Simulation summary

With r2SCAN, we obtain for the lutetium bismuth oxide LuBiO2 (R-3m) a volume of the conventional unit cell (hexagonal axes, 12 atoms) of 211.6 Å³.
Calculations on potassium digermanate (C2/c) with r²SCAN+rVV10 yield a unit cell volume (72 atoms) of 1242 Å³.
With r²SCAN+rVV10, we obtain for Sc2TeSe2 (Fddd) a unit cell volume of 2075 Å³ and a number of formula units Z of 16.
Calculations on Mg4NiS5 (R-3m) with r²SCAN+rVV10 yield a conventional cell volume (hexagonal axes) of 503.7 Å³ and a number of atoms in the cell of 30.
With PBE, we obtain for the magnesium cadmium zinc sulfide MgCdZn2S4 (Pm) a unit cell volume of 178.0 Å³ and a number of formula units Z of 1.
Calculations on TiVSi2C4 (Pm) with r²SCAN-L yield a cell volume V of 90.44 Å³ and a number of formula units Z of 1.
With HSE06+D3(BJ), we obtain for ditellurium iodide (C2/m) a unit cell volume (12 atoms) of 425.6 Å³.
With r²SCAN+D3(BJ)-ATM, we obtain for C3H9ClSi (P21/m) a unit cell volume (28 atoms) of 307.3 Å³.
Calculations on the sodium yttrium silver bromide Na2YAgBr6 (R3) with r2SCAN yield a unit cell volume (hexagonal axes, Z = 3) of 940.8 Å³.
With PBEsol, we obtain for W3MoO12 (Pmm2) a conventional cell volume of 222.4 Å³ and a number of formula units Z of 1.
Calculations on the potassium copper sulfide KCu3S2 (C2/m) with PBEsol yield a cell volume V of 412.1 Å³ and a number of atoms in the cell of 24.
Calculations on ZnPt3O7 (Pnma) with r²SCAN+U yield a cell volume V of 517.0 Å³ and a number of formula units Z of 4.
Calculations on CaMg2Ni2 intermetallic (I4/mmm) with r2SCAN yield a unit cell volume (10 atoms) of 189.2 Å³ and a volume per atom of 18.92 Å³.
Calculations on Pb5STe4 (R-3m) with AM05 yield a cell volume (hexagonal axes) of 961.6 Å³ and a number of formula units Z of 3.
With PBE, we obtain for HfZr3Al12 (Amm2) a conventional cell volume (32 atoms) of 556.6 Å³ and a volume per atom of 17.39 Å³.
Calculations on alpha-tin with PET-OMat-S (machine-learned potential) yield a conventional cell volume of 294.6 Å³ and a number of atoms in the cell of 8.
Calculations on KLuTe2 (R-3m) with SevenNet-0 (machine-learned potential) yield a unit-cell volume (hexagonal axes) of 419.9 Å³ and a number of formula units Z of 3.
With OFR2, we obtain for ZrNb3 intermetallic (Fm-3m) a unit cell volume of 298.3 Å³ and a number of formula units Z of 4.
Calculations on SrCaAuAg intermetallic (F-43m) with PET-OMat-S (machine-learned potential) yield a unit-cell volume (Z = 4) of 435.6 Å³.
With MS-PBEl, we obtain for TiV2Ga3 intermetallic (Cmmm) a unit cell volume (12 atoms) of 173.0 Å³.
With r²SCAN+U, we obtain for EuVSiO5 (P-1) a volume of the unit cell (Z = 2) of 187.5 Å³ and a volume per atom of 11.72 Å³.
Calculations on RuFe intermetallic (R-3m) with SevenNet-0 (machine-learned potential) (remark: not the ground state) yield a volume of the unit cell (hexagonal axes) of 72.97 Å³, a number of atoms in the cell of 6 and a volume per atom of 12.16 Å³.
Calculations on open-framework silicon (Si24) (Cmcm) with SCC-DFTB (tight binding) yield a unit cell volume (24 atoms) of 527.8 Å³.
Calculations on the rubidium zinc arsenide RbZn4As3 (P4/mmm) with CHGNet 0.3.0+D3(BJ) (machine-learned potential) yield a unit-cell volume (Z = 1) of 172.2 Å³.
Calculations on strontium nitrate (Pa-3) with PBEsol yield a cell volume (36 atoms) of 465.1 Å³.
Calculations on Zn3S2Te (Imm2) with MACE-MPA-0 (machine-learned potential) yield a unit cell volume of 275.4 Å³, a number of atoms in the cell of 12 and a volume per atom of 22.95 Å³.
With PBE, we obtain for the cerium silver silicide CeAgSi2 (Cmcm) a volume of the unit cell of 311.2 Å³ and a number of atoms in the cell of 16.
With r2SCAN, we obtain for MoWPt6Ge8 (R3) a cell volume (hexagonal axes) of 754.9 Å³, a number of formula units Z of 3 and a volume per atom of 15.73 Å³.
Calculations on CF4 (C2/c) with HSE06+D3(BJ) yield a unit cell volume of 293.4 Å³, a number of formula units Z of 4 and a volume per atom of 14.67 Å³.
With r2SCAN, we obtain for La3Th2Ti2N8 (C2/m) a volume of the conventional unit cell (60 atoms) of 925.8 Å³.
Calculations on Ba3Mg2Bi3 intermetallic (P-4m2) with PET-OMat-S (machine-learned potential) yield a volume of the unit cell of 320.5 Å³ and a number of atoms in the cell of 8.
Calculations on Co2ZrPb intermetallic (Fm-3m) with PBE yield a conventional cell volume of 259.8 Å³ and a number of atoms in the cell of 16.